First-principles data

Q: What does r2SCAN meta-GGA give for CaNi6Sn6 in Immm?
A: The N(E_F) including spin-orbit coupling is 0.59 per eV per atom.

Q: What does r²SCAN+rVV10 give for ScCaSb₂ in R3̄m?
A: The N(E_F) including spin-orbit coupling is 0.46 per eV per atom.

Task: estimate the r²SCAN+rVV10 result for ZrGdSb in I4/mmm.
Answer: N(E_F) including spin-orbit coupling 0.62 per eV per atom

Q: What does r2SCAN meta-GGA give for Al₃AuRhNiZr₃ in P6̄?
A: The N(E_F) including spin-orbit coupling is 0.27 per eV per atom.

Task: estimate the r2SCAN meta-GGA result for PdNb₂Ta in P4mm.
Answer: N(E_F) including spin-orbit coupling 0.99 per eV per atom

Task: estimate the r²SCAN+rVV10 result for Bi₂AuAgSr₂ in P6̄m2.
Answer: N(E_F) including spin-orbit coupling 0.02 per eV per atom

Q: What does r2SCAN meta-GGA give for ZnAuPd in Cm?
A: The N(E_F) including spin-orbit coupling is 0.22 per eV per atom.

Q: What does r2SCAN meta-GGA give for Ir₄Sc₁₁ in Fm3̄m?
A: The N(E_F) including spin-orbit coupling is 0.80 per eV per atom and the SOC-corrected cohesive energy is 5.39 eV/atom.

Task: estimate the r2SCAN meta-GGA result for Sn₃Ni₂Ca₃ in Cmcm.
Answer: N(E_F) including spin-orbit coupling 0.68 per eV per atom

Q: What does r2SCAN meta-GGA give for Pt₁₂Fe₃V in P4/mmm?
A: The N(E_F) including spin-orbit coupling is 0.72 per eV per atom and the SOC-corrected cohesive energy is 5.36 eV/atom.

Q: What does r²SCAN+rVV10 give for La₂CaSr₃Te₆ in C2/m?
A: The N(E_F) including spin-orbit coupling is 0.43 per eV per atom.

Task: estimate the r2SCAN meta-GGA result for Al₃PtTi₂ in Cmmm.
Answer: N(E_F) including spin-orbit coupling 0.34 per eV per atom and SOC-corrected cohesive energy 4.92 eV/atom

Task: estimate the r²SCAN+rVV10 result for ZrPoS in P3m1.
Answer: N(E_F) including spin-orbit coupling 0.34 per eV per atom

Task: estimate the r2SCAN meta-GGA result for CaAu2Ge in Pnma.
Answer: N(E_F) including spin-orbit coupling 0.44 per eV per atom

Q: What does r2SCAN meta-GGA give for Ca2FePt4Ge3 in P-4m2?
A: The N(E_F) including spin-orbit coupling is 0.59 per eV per atom.

Task: estimate the r²SCAN+rVV10 result for BiS in Cm.
Answer: N(E_F) including spin-orbit coupling 0.11 per eV per atom

Q: What does r²SCAN+rVV10 give for La₄SiTe₃ in P2/c?
A: The N(E_F) including spin-orbit coupling is 0.43 per eV per atom.

Q: What does r2SCAN meta-GGA give for ThZn4 in I4/mmm?
A: The N(E_F) including spin-orbit coupling is 0.41 per eV per atom.

Task: estimate the r2SCAN meta-GGA result for Sn₂InPd₂ in Pmmn.
Answer: N(E_F) including spin-orbit coupling 0.31 per eV per atom

Q: What does r2SCAN meta-GGA give for FeIrAl2 in P4/mmm?
A: The N(E_F) including spin-orbit coupling is 0.15 per eV per atom and the SOC-corrected cohesive energy is 5.15 eV/atom.

Task: estimate the r2SCAN meta-GGA result for Au₄AgBa₈ in C2/m.
Answer: N(E_F) including spin-orbit coupling 0.90 per eV per atom

Task: estimate the r2SCAN meta-GGA result for Zn₃Au₂NiSc₃ in P6̄2m.
Answer: N(E_F) including spin-orbit coupling 0.71 per eV per atom

Task: estimate the r²SCAN+rVV10 result for Sr2InBi4 in I4/mmm.
Answer: N(E_F) including spin-orbit coupling 0.43 per eV per atom

Task: estimate the r²SCAN+rVV10 result for AgBi2 in C2/m.
Answer: N(E_F) including spin-orbit coupling 0.40 per eV per atom